DFT results

Compound; Space group; System; measured; Functional; Remark; n; Birefringence
La3SmFe4O12; Pm; -; -; HSE06, on the structure from r2SCAN+U, of the electrons alone, at long wavelengths; -; 2.278; 0.028
TlCl; Pm-3m, cubic; -; refractive index = 2.193 (single crystal); B3LYP; of the electrons alone, at long wavelengths; 2.05; 0.000
CuInTe₂; I-42d, tetragonal; at the r2SCAN+rVV10 geometry; refractive index = 3.4 (chalcopyrite); r2SCAN+rVV10 with independent particles and HSE06's gap; at long wavelengths; 3.20; 0.0836